DFT-r2SCAN predicts that SnAu2BaSi [P4/nmm] has a Ba 5p orbital occupancy per atom of 6.0, a normalized first moment of the occupied Ba 5p projected density of states about EF of -13.41 eV, an Au 5d orbital occupancy per atom of 9.6, a normalized first moment of the occupied Au 5d projected density of states about EF of -4.99 eV, a Sn 5s orbital occupancy per atom of 1.6 and a normalized first moment of the occupied Sn 5s projected density of states about EF of -7.11 eV.
DFT-r2SCAN predicts that Y4N2Te2Se [C2/m] has an Y 4d orbital occupancy per atom of 1.6, an occupied Y 4d band centre relative to the VBM of -2.52 eV, a N 2p orbital occupancy per atom of 4.1, an occupied N 2p band centre relative to the VBM of -2.04 eV, a Te 5s orbital occupancy per atom of 1.7 and an occupied Te 5s band centre relative to the VBM of -10.49 eV.
DFT-r2SCAN gives Zr2CuGe2 [C2/m] a Zr 4d orbital occupancy per atom of 3.2, a normalized first moment of the occupied Zr 4d projected density of states about EF of -2.12 eV, a Cu 3d orbital occupancy per atom of 9.7, a normalized first moment of the occupied Cu 3d projected density of states about EF of -3.86 eV, a Ge 4s orbital occupancy per atom of 1.3 and a normalized first moment of the occupied Ge 4s projected density of states about EF of -9.40 eV.
r2SCAN+rVV10 gives SnAg3Te4 [Pmn21] an Ag 4d orbital occupancy per atom of 9.8, a normalized first moment of the occupied Ag 4d projected density of states about EF of -3.99 eV, a Sn 5s orbital occupancy per atom of 1.4, a normalized first moment of the occupied Sn 5s projected density of states about EF of -7.96 eV, a Sn 5p orbital occupancy per atom of 2.2 and a Te 5s orbital occupancy per atom of 1.8.
DFT-r2SCAN gives AgTiZr2O [P4/mmm] an O 2p orbital occupancy per atom of 4.8 and a normalized first moment of the occupied O 2p projected density of states about EF of -7.69 eV.
r2SCAN+rVV10 gives Li2CeYTe4 [P2/m] a Ce 5d orbital occupancy per atom of 1.9, a Ce 4f orbital occupancy per atom of 1.2, an occupied Ce 4f band centre relative to the VBM of -0.17 eV, an Y 4d orbital occupancy per atom of 1.8, a Te 5s orbital occupancy per atom of 1.7 and an occupied Te 5s band centre relative to the VBM of -10.82 eV.
DFT-r2SCAN gives Sn2ZnPdBa [I-4m2] a Sn 5s orbital occupancy per atom of 1.6, a normalized first moment of the occupied Sn 5s projected density of states about EF of -7.41 eV, a Sn 5p orbital occupancy per atom of 3.4 and a normalized first moment of the occupied Sn 5p projected density of states about EF of -2.46 eV.
DFT-r2SCAN predicts that Ti3Y4GeO14 [R-3m] has a Ge 4p orbital occupancy per atom of 0.9, an occupied Ge 4p band centre relative to the VBM of -4.27 eV, an O 2p orbital occupancy per atom of 4.9 and an occupied O 2p band centre relative to the VBM of -2.30 eV.
DFT-r2SCAN predicts that ZrMg7 [P-6m2] has a Zr 4d orbital occupancy per atom of 3.9 and a normalized first moment of the occupied Zr 4d projected density of states about EF of -1.14 eV.
DFT-r2SCAN gives HgAgCs2F6 [I4/mmm] a F 2p orbital occupancy per atom of 5.7 and an occupied F 2p band centre relative to the VBM of -3.10 eV.
r2SCAN+rVV10 gives barium diselenide (BaSe2) [Cm] a Ba 5p orbital occupancy per atom of 6.0, an occupied Ba 5p band centre relative to the VBM of -12.80 eV, a Se 4p orbital occupancy per atom of 4.8 and an occupied Se 4p band centre relative to the VBM of -2.27 eV.
r2SCAN+rVV10 predicts that C11H22N2S4 [P21] has a C 2p orbital occupancy per atom of 2.9, an occupied C 2p band centre relative to the VBM of -5.40 eV, a H 1s orbital occupancy per atom of 0.7, an occupied H 1s band centre relative to the VBM of -5.55 eV, a N 2p orbital occupancy per atom of 3.2 and an occupied N 2p band centre relative to the VBM of -5.67 eV.
DFT-r2SCAN predicts that Ta4PtSi [P4/mcc] has a Ta 5d orbital occupancy per atom of 4.0, a normalized first moment of the occupied Ta 5d projected density of states about EF of -2.36 eV, a Pt 5d orbital occupancy per atom of 8.6, a normalized first moment of the occupied Pt 5d projected density of states about EF of -4.91 eV, a Si 3p orbital occupancy per atom of 3.0 and a normalized first moment of the occupied Si 3p projected density of states about EF of -4.38 eV.
DFT-r2SCAN gives Am2SrBaO6 [P21/m] an O 2p orbital occupancy per atom of 4.9 and an occupied O 2p band centre relative to the VBM of -3.04 eV.
DFT-r2SCAN gives Zr2VRu5B2 [P4/mbm] a Zr 4d orbital occupancy per atom of 2.9, a normalized first moment of the occupied Zr 4d projected density of states about EF of -2.72 eV, a V 3d orbital occupancy per atom of 3.7, a normalized first moment of the occupied V 3d projected density of states about EF of -2.30 eV, a Ru 4d orbital occupancy per atom of 7.3 and a normalized first moment of the occupied Ru 4d projected density of states about EF of -2.75 eV.
DFT-r2SCAN predicts that AuSb2O6 [P42/mnm] has an O 2p orbital occupancy per atom of 5.0 and a normalized first moment of the occupied O 2p projected density of states about EF of -4.42 eV.
DFT-r2SCAN gives Hg4Mg2PuCe [R-3m] a Pu 5f orbital occupancy per atom of 5.6, a normalized first moment of the occupied Pu 5f projected density of states about EF of -1.02 eV, a Hg 5d orbital occupancy per atom of 9.9 and a normalized first moment of the occupied Hg 5d projected density of states about EF of -7.77 eV.
DFT-r2SCAN gives Rh4Pd5Ge4 [I4/m] a Rh 4d orbital occupancy per atom of 8.4, a normalized first moment of the occupied Rh 4d projected density of states about EF of -2.60 eV, a Pd 4d orbital occupancy per atom of 9.3, a normalized first moment of the occupied Pd 4d projected density of states about EF of -3.22 eV, a Ge 4s orbital occupancy per atom of 1.4 and a normalized first moment of the occupied Ge 4s projected density of states about EF of -9.63 eV.
DFT-r2SCAN gives ZnIrMgSi [P63mc] an Ir 5d orbital occupancy per atom of 8.4, a normalized first moment of the occupied Ir 5d projected density of states about EF of -3.36 eV, a Zn 3d orbital occupancy per atom of 10, a normalized first moment of the occupied Zn 3d projected density of states about EF of -7.50 eV, a Si 3p orbital occupancy per atom of 3.3 and a normalized first moment of the occupied Si 3p projected density of states about EF of -4.05 eV.
r2SCAN+U gives FeCu2Li3O6 [C2/m] a Cu 3d orbital occupancy per atom of 9.0, an occupied Cu 3d band centre relative to the VBM of -5.02 eV, a Fe 3d orbital occupancy per atom of 5.7, an occupied Fe 3d band centre relative to the VBM of -5.67 eV, an O 2p orbital occupancy per atom of 5.2 and an occupied O 2p band centre relative to the VBM of -2.91 eV.
DFT-r2SCAN predicts that GaPdRhZr [I-4m2] has a Ga 4s orbital occupancy per atom of 1.2, a normalized first moment of the occupied Ga 4s projected density of states about EF of -7.29 eV, a Ga 4p orbital occupancy per atom of 2.3 and a normalized first moment of the occupied Ga 4p projected density of states about EF of -3.49 eV.
DFT-r2SCAN predicts that Pt4Ba2Ge3Sb [P-4m2] has a Ge 4p orbital occupancy per atom of 2.9, a normalized first moment of the occupied Ge 4p projected density of states about EF of -3.50 eV, a Sb 5s orbital occupancy per atom of 1.7, a normalized first moment of the occupied Sb 5s projected density of states about EF of -9.78 eV, a Sb 5p orbital occupancy per atom of 3.5 and a normalized first moment of the occupied Sb 5p projected density of states about EF of -3.71 eV.
DFT-r2SCAN predicts that Sr2Au6GaSn [Pmmn] has an Au 5d orbital occupancy per atom of 9.7, a normalized first moment of the occupied Au 5d projected density of states about EF of -4.74 eV, a Ga 4s orbital occupancy per atom of 1.4, a normalized first moment of the occupied Ga 4s projected density of states about EF of -6.90 eV, a Ga 4p orbital occupancy per atom of 2.7 and a normalized first moment of the occupied Ga 4p projected density of states about EF of -3.31 eV.
DFT-r2SCAN predicts that RhMn [Cmmm] has a Mn 3d orbital occupancy per atom of 5.5, a normalized first moment of the occupied Mn 3d projected density of states about EF of -2.97 eV, a Rh 4d orbital occupancy per atom of 8.4 and a normalized first moment of the occupied Rh 4d projected density of states about EF of -2.66 eV.